## Ag2Ga3Al3 (R32, no. 155)
PBEsol results
unit-cell volume (hexagonal axes): 404.2 Å³
number of formula units Z: 3

## Sc2SeS (P63/mmc)
WC results
unit-cell volume: 146.3 Å³
number of formula units Z: 2

## FePdCo2 (I4/mmm)
PBEsol results
unit cell volume: 94.83 Å³
number of formula units Z: 2

## Cs2TlBi (Fm-3m, no. 225)
r2SCAN+rVV10 results
unit cell volume (16 atoms): 717.3 Å³

## Pb4Ir2Pt2C3N (Fmmm, no. 69)
HSE06 results
cell volume V (Z = 4): 910.3 Å³

## ordered MgAl1.5Ga0.5O4 (R-3m, no. 166)
r2SCAN0 results
cell volume (hexagonal axes, 42 atoms): 397.9 Å³

## Ga2AsSb (Pmm2)
SevenNet-0+D3(BJ) (machine-learned potential) results
cell volume: 306.7 Å³
number of formula units Z: 3

## Dy2Pt2O7 pyrochlore
r²SCAN results
cell volume V: 1054 Å³
number of atoms in the cell: 88

## rutile IrO2
PBE results
cell volume: 65.00 Å³
number of formula units Z: 2
volume per atom: 10.83 Å³

## CuNiCrO4 (Imma)
r2SCAN+U results
conventional cell volume (Z = 4): 279.4 Å³
volume per atom: 9.980 Å³

## Ti2HfC3 (I4/mmm, no. 139)
LDA results
volume of the conventional unit cell: 126.5 Å³
number of atoms in the cell: 12
volume per atom: 10.54 Å³

## Rb2Li2HfSe4 (C222)
r²SCAN results
unit-cell volume (Z = 2): 540.6 Å³

## Co6Ag (C2/m)
PBEsol results
cell volume V: 159.6 Å³
number of formula units Z: 2

## Cu7V2O6 (P-3, no. 147)
r2SCAN+U results
conventional cell volume: 316.8 Å³
number of formula units Z: 2
volume per atom: 10.56 Å³

## chalcopyrite LiInSe2 (I-42d)
PBEsol results
cell volume (Z = 4): 414.7 Å³
volume per atom: 25.92 Å³

## cristobalite-like BPO4
r2SCAN0 results
volume of the conventional unit cell (12 atoms): 125.0 Å³